Simulation summary

VSn (space group P6/mmm) by r2SCAN meta-GGA => unit cell volume 122.9 Å³, number of formula units Z 3
triclinic As2OS2 (space group No. 1) by HSE06+D3(BJ) => unit cell volume (Z = 2) 195.0 Å³, volume per atom 19.50 Å³
Ni6BiSb (space group Cmmm) by HSE06 hybrid DFT (remark: doubtful: it relaxed to a cell whose proportions differ from the given one's by over 8%) => cell volume (16 atoms) 207.3 Å³, volume per atom 12.96 Å³
Mg4LaAl3 (space group P4/mmm) by r²SCAN+SOC => volume of the conventional unit cell (Z = 1) 192.9 Å³
W4VN5 (space group I4/m) by MACE-MPA-0 (machine-learned potential) => unit cell volume (Z = 2) 201.3 Å³
monoclinic HfN4TaZr2 (space group No. 10) by PET-OMat-S (machine-learned potential) => volume of the conventional unit cell (Z = 1) 93.07 Å³
Al4PAs2Sb (space group P-4m2) by TPSS => volume of the conventional unit cell 192.6 Å³, number of formula units Z 1
PdInSn (space group R3m) by SevenNet-0 (machine-learned potential) => conventional cell volume (hexagonal axes) 200.7 Å³, number of atoms in the cell 9, volume per atom 22.30 Å³
triclinic K11O16P4Rb3Se3 (space group No. 1) by r2SCAN meta-GGA => unit cell volume (37 atoms) 743.7 Å³
trigonal BCGa2Nb4 (space group No. 162) by SevenNet-l3i5 (machine-learned potential) => unit cell volume 361.7 Å³, number of formula units Z 3
rhombohedral As2Ga2In5P5 (space group No. 160) by PET-OMat-S (machine-learned potential) => cell volume (hexagonal axes, 42 atoms) 1080 Å³, volume per atom 25.71 Å³
trigonal AlMgS5ScZn (space group No. 156) by optB86b-vdW => conventional cell volume (Z = 1) 181.4 Å³
D022 Ga3Ta by GGA-PBE => unit cell volume 128.4 Å³, number of formula units Z 2
orthorhombic B2CoNi (space group No. 26) by GGA-PBEsol => unit cell volume (Z = 2) 61.60 Å³
rhombohedral I6SZn4 (space group No. 146) by r²SCAN+rVV10 => unit cell volume (hexagonal axes, Z = 3) 1049 Å³
monoclinic CaMnP2Zn (space group No. 11) by r2SCAN meta-GGA => cell volume 192.5 Å³, number of atoms in the cell 10
orthorhombic Pt2V (space group No. 63) by SevenNet-0 (machine-learned potential) => unit cell volume 177.0 Å³, number of atoms in the cell 12
orthorhombic Al5Mo3 (space group No. 65) by r2SCAN meta-GGA => unit-cell volume (16 atoms) 239.9 Å³
trigonal Al3AsGa3Sb5 (space group No. 156) by PET-MAD-S 1.6 (machine-learned potential) => conventional cell volume (Z = 1) 337.1 Å³, volume per atom 28.09 Å³
rhombohedral BiCo2O6Ti (space group No. 146) by PET-OMat-S (machine-learned potential) => unit cell volume (hexagonal axes) 339.8 Å³, number of formula units Z 3, volume per atom 11.33 Å³
trigonal SeSnTe (space group No. 156) by DFT-LDA => volume of the unit cell 78.69 Å³, number of formula units Z 1, volume per atom 26.23 Å³
beta-Ti by optB88-vdW => unit-cell volume (2 atoms) 33.75 Å³
hexagonal Ru2YZn3 (space group No. 191) by r2SCAN meta-GGA => conventional cell volume 98.28 Å³, number of formula units Z 1
SrAlNbO5 (space group C2/c) by r2SCAN meta-GGA => cell volume 849.9 Å³, number of atoms in the cell 64
monoclinic Nb2NiSe4 (space group No. 12) by r2SCAN meta-GGA => unit cell volume (Z = 2) 269.6 Å³
tetragonal Bi2O2Se (space group No. 139) by GGA-PBE => conventional cell volume (10 atoms) 191.3 Å³
Au2In2SnSb (space group Amm2) by r2SCAN meta-GGA => unit-cell volume (Z = 4) 596.4 Å³
Li4GaAl3O8 (space group R-3m) by r2SCAN meta-GGA => unit cell volume (hexagonal axes) 394.1 Å³, number of formula units Z 3
orthorhombic AlGaSb2 (space group No. 31) by r²SCAN+rVV10 => conventional cell volume 230.6 Å³, number of formula units Z 2
orthorhombic CuKS (space group No. 63) by HSE06 hybrid DFT => cell volume (12 atoms) 263.8 Å³
Rb2HgSe2 (space group I4/mmm) by r²SCAN+rVV10 => volume of the conventional unit cell 408.6 Å³, number of atoms in the cell 10, volume per atom 40.86 Å³
TaRh2Zn (space group I4/mmm) by r2SCAN meta-GGA => volume of the unit cell 116.1 Å³, number of formula units Z 2, volume per atom 14.51 Å³